compound	symmetry	functional	result
SnHfO4	I4_1/a, no. 88	r2SCAN meta-GGA	unit cell volume 269.9 Å³; number of formula units Z 4; volume per atom 11.25 Å³
LiCa2PSe	P4/mmm	r2SCAN meta-GGA	unit cell volume 131.0 Å³; number of formula units Z 1
Ga5Sc4Si3	Cm, no. 8	DFT-LDA	unit cell volume (24 atoms) 401.2 Å³
IrRuY2	P4/mmm, no. 123	r2SCAN meta-GGA	unit cell volume (4 atoms) 78.76 Å³